Computed values

According to r2SCAN meta-GGA, AuAgPt (space group C2/m) has a bulk modulus of 166 GPa.